formula & space group & case & method & remark & result \\
\hline
Rb$_2$Pd$_3$Se$_4$ & Fddd, orthorhombic & V$_{Se}$ & HSE06 hybrid DFT & further charges may be stable & E(+/0) - E$_{VBM}$ 0.12 eV; E$_{CBM}$ - E(+/0) 1.50 eV \\
orthorhombic LaInO3 & Pnma & Zr on La's site & r2SCAN with HSE06 band edges & further charges may be stable & E(+/-) - E$_{VBM}$ 4.24 eV \\
BaLa2Ga2Si3 & R-3m & - & r2SCAN+rVV10 & - & volume per atom 25.5 A^3/atom \\
film of cubic Pd(100) on orthorhombic NbB(111) & - & - & r2SCAN+rVV10 & - & ideal work of separation 4.81 J/m²; shortest interatomic distance across the interface 2.07 Å; work function difference (Pd minus NbB) 0.94 eV \\
Ge3Si2 & R-3m & - & r2SCAN+SOC & - & ΔE$_f$ 0.01 eV atom⁻¹ \\
GdCuHg$_6$Zn$_8$Se$_8$S$_8$ & Cm, monoclinic & - & r2SCAN+rVV10 & the magnetic order is undecided & total magnetic moment per atom 0.22 Bohr magnetons per atom \\
Tl$_2$MgO$_4$ & Fd$\bar{3}$m, cubic & - & r2SCAN meta-GGA & - & total magnetic moment per atom 0.00 Bohr magnetons per atom \\
NaZnCo$_2$F$_8$ & Cmmm, orthorhombic & - & r2SCAN+U & - & ΔE$_f$ -2.46 eV atom⁻¹ \\
Mg6TiO8 & Fm-3m & +0.75% uniaxial strain along [001] & HSE06 hybrid DFT & - & computed minimum vertical band gap 5.585 eV; ΔE vs. the undeformed cell 0.351 meV atom⁻¹; uniaxial stress (tension positive) 1.497 GPa \\
MnPt$_7$Si$_2$ & I4/mmm, tetragonal & -3% uniaxial strain along [001], other dimensions held & DFT (PBEsol) & - & total magnetic moment per atom 0.42 Bohr magnetons per atom \\
Y2Se & Cmcm & - & r2SCAN meta-GGA & - & ΔE$_f$ -1.33 eV atom⁻¹ \\
Y$_3$Ni$_2$Ag$_3$ & P$\bar{6}$2m, hexagonal & - & r2SCAN meta-GGA & - & ΔE$_f$ -0.35 eV atom⁻¹ \\